r²SCAN with spin–orbit coupling predicts that Ba1 Bi2 Sr2 (space group P3̄m1) (remark: The undoped crystal's own electrons and holes change the coefficient by 10 μV/K or more up to 10¹⁸ per cm³ at 900 K, and the second set's often at heavier doping and lower temperature too. Those values hang on the gap, and on giving electrons and holes the same relaxation time. r2SCAN usually makes a gap too narrow. HSE06 gives these bands a gap of 1.01 eV) has an intrinsic carrier concentration at 600 K of 4.3e+15 cm⁻³ and an intrinsic carrier concentration at 900 K of 3.3e+17 cm⁻³.
HSE06 with spin–orbit coupling gives SrCaZnSbAs (space group Cmc21) an intrinsic carrier concentration at 600 K of 5.4e+15 cm⁻³ and an intrinsic carrier concentration at 900 K of 1.7e+17 cm⁻³.
HSE06 with spin–orbit coupling predicts that Ba5Sb2OSe (space group P4/mmm) has an intrinsic carrier concentration at 600 K of 2e+15 cm⁻³ and an intrinsic carrier concentration at 900 K of 8.6e+16 cm⁻³.
r²SCAN with spin–orbit coupling predicts that BaCu2F8 (space group C2) (remark: The undoped crystal's own electrons and holes change the coefficient by 10 μV/K or more up to 10¹⁹ per cm³ at 900 K, and the second set's often at heavier doping and lower temperature too. Those values hang on the gap, and on giving electrons and holes the same relaxation time. r2SCAN usually makes a gap too narrow. HSE06 gives these bands a gap of 3.42 eV; The holes are so heavy that they may hop rather than move in bands, which the calculation assumes) has an intrinsic carrier concentration at 600 K of 1.5e+16 cm⁻³ and an intrinsic carrier concentration at 900 K of 1.3e+18 cm⁻³.
HSE06 with spin–orbit coupling predicts that YPtSb (space group F-43m) has an intrinsic carrier concentration at 300 K of 6.1e+13 cm⁻³, an intrinsic carrier concentration at 600 K of 1e+17 cm⁻³ and an intrinsic carrier concentration at 900 K of 1.7e+18 cm⁻³.
r²SCAN with spin–orbit coupling gives Ge1 Ni1 S3 (space group C2/m) (remark: The undoped crystal's own electrons and holes change the coefficient by 10 μV/K or more up to 10¹⁹ per cm³ at 900 K, and the second set's often at heavier doping and lower temperature too. Those values, of which some even have their sign reversed, hang on the gap, and on giving electrons and holes the same relaxation time. r2SCAN usually makes a gap too narrow) an intrinsic carrier concentration at 600 K of 2.2e+16 cm⁻³ and an intrinsic carrier concentration at 900 K of 1.3e+18 cm⁻³.
HSE06 with spin–orbit coupling predicts that As1 Li1 (space group P2₁/c) has an intrinsic carrier concentration at 600 K of 5.8e+15 cm⁻³ and an intrinsic carrier concentration at 900 K of 2.7e+17 cm⁻³.
HSE06 with spin–orbit coupling predicts that Ca1 Rh2 Si2 (space group I4/mmm) has an intrinsic carrier concentration at 300 K of 5.8e+21 cm⁻³, an intrinsic carrier concentration at 600 K of 5.8e+21 cm⁻³ and an intrinsic carrier concentration at 900 K of 5.8e+21 cm⁻³.
HSE06 with spin–orbit coupling predicts that Pt1 Sn1 Te1 (space group Pca2₁) has an intrinsic carrier concentration at 300 K of 4.3e+17 cm⁻³, an intrinsic carrier concentration at 600 K of 7.7e+18 cm⁻³ and an intrinsic carrier concentration at 900 K of 2.9e+19 cm⁻³.
r²SCAN with spin–orbit coupling gives K1 P3 Zn4 (space group R3̄m) (remark: The undoped crystal's own electrons and holes change the coefficient by 10 μV/K or more up to 10¹⁸ per cm³ at 600 K and up to 10¹⁹ at 900 K, and the second set's often at heavier doping and lower temperature too. Those values, of which some even have their sign reversed, hang on the gap, and on giving electrons and holes the same relaxation time. r2SCAN usually makes a gap too narrow. HSE06 gives these bands a gap of 1.17 eV) an intrinsic carrier concentration at 600 K of 1.2e+17 cm⁻³ and an intrinsic carrier concentration at 900 K of 2.2e+18 cm⁻³.
HSE06 with spin–orbit coupling gives As5 Ba8 F1 (space group I4̄) an intrinsic carrier concentration at 900 K of 1.6e+16 cm⁻³.
r²SCAN with spin–orbit coupling gives Ba2 Cl1 P1 (space group R3̄m) (remark: The undoped crystal's own electrons and holes change the coefficient by 10 μV/K or more up to 10¹⁸ per cm³ at 900 K, and the second set's often at heavier doping and lower temperature too. Those values hang on the gap, and on giving electrons and holes the same relaxation time. r2SCAN usually makes a gap too narrow. HSE06 gives these bands a gap of 1.81 eV) an intrinsic carrier concentration at 900 K of 1.3e+17 cm⁻³.
HSE06 with spin–orbit coupling predicts that Ag6 O8 S1 Si1 (space group I4₁/amd) has an intrinsic carrier concentration at 600 K of 1e+16 cm⁻³ and an intrinsic carrier concentration at 900 K of 3.7e+17 cm⁻³.
r²SCAN with spin–orbit coupling gives pyrite-type PtP₂ (space group Pa3̄) an intrinsic carrier concentration at 600 K of 4.1e+14 cm⁻³ and an intrinsic carrier concentration at 900 K of 7.3e+16 cm⁻³.
r²SCAN with spin–orbit coupling gives Ba2 Ca1 Sr1 Te4 (space group P2/m) an intrinsic carrier concentration at 900 K of 2.7e+15 cm⁻³.
r²SCAN with spin–orbit coupling predicts that MoO2Br2 (space group Cc) (remark: The undoped crystal's own electrons and holes change the coefficient by 10 μV/K or more up to 10¹⁸ per cm³ at 900 K, and the second set's often at heavier doping and lower temperature too. Those values hang on the gap, and on giving electrons and holes the same relaxation time. r2SCAN usually makes a gap too narrow. HSE06 gives these bands a gap of 1.98 eV) has an intrinsic carrier concentration at 900 K of 7.2e+16 cm⁻³.
HSE06 predicts that Dy1 Sb1 (space group Fm3̄m) has an intrinsic carrier concentration at 300 K of 4.3e+20 cm⁻³, an intrinsic carrier concentration at 600 K of 4.4e+20 cm⁻³ and an intrinsic carrier concentration at 900 K of 4.6e+20 cm⁻³.
r²SCAN with spin–orbit coupling predicts that Ba1 N4 Zn1 Zr2 (space group Cmcm) (remark: The undoped crystal's own electrons and holes change the coefficient by 10 μV/K or more up to 10¹⁹ per cm³ at 900 K, and the second set's often at heavier doping and lower temperature too. Those values hang on the gap, and on giving electrons and holes the same relaxation time. r2SCAN usually makes a gap too narrow. HSE06 gives these bands a gap of 1.49 eV) has an intrinsic carrier concentration at 600 K of 1.9e+16 cm⁻³ and an intrinsic carrier concentration at 900 K of 6.8e+17 cm⁻³.
r²SCAN with spin–orbit coupling gives Ge2 Nb2 Ru3 (space group R3m) (remark: The undoped crystal's own electrons and holes change the coefficient by 10 μV/K or more up to 10¹⁸ per cm³ at 300 K, up to 10¹⁹ at 600 K and up to 10²⁰ at 900 K, and the second set's often at heavier doping and lower temperature too. Those values, of which some even have their sign reversed, hang on the gap, and on giving electrons and holes the same relaxation time. HSE06 gives these bands a gap of 0.69 eV) an intrinsic carrier concentration at 300 K of 1.6e+17 cm⁻³, an intrinsic carrier concentration at 600 K of 6e+18 cm⁻³ and an intrinsic carrier concentration at 900 K of 2.8e+19 cm⁻³.
HSE06 with spin–orbit coupling predicts that ScNbCo2Bi2 (space group Pmn21) has an intrinsic carrier concentration at 600 K of 8.9e+15 cm⁻³ and an intrinsic carrier concentration at 900 K of 4.9e+17 cm⁻³.
r²SCAN with spin–orbit coupling predicts that La1 N2 O1 Ta1 (space group Fmmm) (remark: The undoped crystal's own electrons and holes change the coefficient by 10 μV/K or more up to 10¹⁹ per cm³ at 900 K, and the second set's often at heavier doping and lower temperature too. Those values hang on the gap, and on giving electrons and holes the same relaxation time. r2SCAN usually makes a gap too narrow. HSE06 gives these bands a gap of 1.60 eV) has an intrinsic carrier concentration at 600 K of 1e+16 cm⁻³ and an intrinsic carrier concentration at 900 K of 5.1e+17 cm⁻³.
HSE06 with spin–orbit coupling gives Al2 Sn2 Sr3 (space group Immm) an intrinsic carrier concentration at 300 K of 1.8e+21 cm⁻³, an intrinsic carrier concentration at 600 K of 1.8e+21 cm⁻³ and an intrinsic carrier concentration at 900 K of 1.8e+21 cm⁻³.
HSE06 with spin–orbit coupling gives P2 S3 Se3 Sn1 (space group R3) an intrinsic carrier concentration at 900 K of 1.5e+16 cm⁻³.
HSE06 predicts that Pr1 Te2 Tl1 (space group R3̄m) has an intrinsic carrier concentration at 600 K of 3.7e+15 cm⁻³ and an intrinsic carrier concentration at 900 K of 1.5e+17 cm⁻³.
r²SCAN with spin–orbit coupling gives SrErCuS3 (space group Cmcm) an intrinsic carrier concentration at 900 K of 7.1e+15 cm⁻³.
r²SCAN with spin–orbit coupling gives Cu1 Nd1 O8 W2 (space group P1̄) (remark: The undoped crystal's own electrons and holes change the coefficient by 10 μV/K or more up to 10¹⁸ per cm³ at 900 K, and the second set's often at heavier doping and lower temperature too. Those values hang on the gap, and on giving electrons and holes the same relaxation time. r2SCAN usually makes a gap too narrow. In the DFT code and without spin-orbit coupling, HSE06 gives these bands a gap of 2.52 eV) an intrinsic carrier concentration at 900 K of 1.1e+17 cm⁻³.
HSE06 with spin–orbit coupling predicts that BiP5 (space group P21/m) has an intrinsic carrier concentration at 300 K of 4.1e+19 cm⁻³, an intrinsic carrier concentration at 600 K of 7.6e+19 cm⁻³ and an intrinsic carrier concentration at 900 K of 1.2e+20 cm⁻³.
r²SCAN with spin–orbit coupling gives As1 Ba1 Bi1 Ca2 (space group P4mm) an intrinsic carrier concentration at 900 K of 2.4e+16 cm⁻³.